1. YCu₂Pb intermetallic (Fm-3m): DFT (LDA) min. optical phonon freq. at Γ (imag. as negative) 110.7 cm⁻¹
2. silver scandium germanide (Ag₂ScGe) (P4/mmm): PET-OMat-S (machine-learned potential) min. optical phonon freq. at Γ (imag. as negative) 60.68 cm⁻¹
3. Ti₂AgAl₈ intermetallic (P4/mmm): EAM (force field) min. optical phonon freq. at Γ (imag. as negative) 73.35 cm⁻¹
4. MgSbO₃ (R-3), keeping the MgBiO₃ lattice: DFT-PBEsol min. optical phonon freq. at Γ (imag. as negative) 75.90 cm⁻¹, one-third of the trace of the high-frequency dielectric tensor 5.955, isotropically averaged refractive index n(λ → ∞) 2.440, birefringence (ne − no) -0.079
5. Ti2TaGe (Fm-3m): DFT-PBEsol min. optical phonon freq. at Γ (imag. as negative) 147.5 cm⁻¹, total EPC strength λ 0.444, mean free path of electrons at room temperature 3.594 nm
6. gold nickel oxide (AuNiO₂) (R-3m): DFT-PBEsol min. optical phonon freq. at Γ (imag. as negative) 118.8 cm⁻¹
7. HgZnSeS (Cc), uniaxial [010] strain of +2.4%, laterally clamped: Stillinger-Weber (force field) min. optical phonon freq. at Γ (imag. as negative) 77.31 cm⁻¹
8. PtSiS (Pca2₁), at 15 GPa: DFT-r2SCAN min. optical phonon freq. at Γ (imag. as negative) 127.1 cm⁻¹, one-third of the trace of the high-frequency dielectric tensor 12.82, isotropically averaged refractive index n(λ → ∞) 3.580
9. MnCoNiIn intermetallic (F-43m): DFT-r2SCAN min. optical phonon freq. at Γ (imag. as negative) 196.3 cm⁻¹
10. ordered Mg₀.₅Hg₀.₅Te (P3m1): SG4 min. optical phonon freq. at Γ (imag. as negative) 23.88 cm⁻¹
11. Mn2FeIn (P4/mmm): BEEF-vdW (remark: doubtful: it relaxed to a cell whose proportions differ from the given one's by over 8%) min. optical phonon freq. at Γ (imag. as negative) 116.2 cm⁻¹
12. BaSnF₆ (barium hexafluorostannate) (Fm-3m), biaxially strained by -1.6% in the (001) plane: PBEsol+D3 min. optical phonon freq. at Γ (imag. as negative) -59.90 cm⁻¹